Computed values

compound & space group & functional & remark & result \\
\hline
Ca-Pd-Sn compound Ca2Pd2Sn & Fdd2, orthorhombic & r2SCAN & - & states at the Fermi level per eV per atom of its element (Ca 3d) 0.15; states at the Fermi level per eV per atom of its element (Pd 4d) 0.080; states at the Fermi level per eV per atom of its element (Sn 5s) 0.021; states at the Fermi level per eV per atom of its element (Sn 5p) 0.25 \\
Ga4SnSb2Se & I-42m & the study of doping limits (r2SCAN, against HSE06's band edges) & - & n-type doping limit below the conduction-band bottom 0.32 eV; p-type doping limit above the valence-band top 0.16 eV \\
C18H14O2 & P-1 & r2SCAN+rVV10 & - & hole mass (at 6° from a) 2.0 m_e; hole mass (at 7° from the normal to the ac plane) 5.6 m_e \\
AlIn3N2Sb2 & Pmm2, orthorhombic & SCAN & doubtful: it includes the strain energy of another functional's geometry & formation energy 0.00 eV per atom \\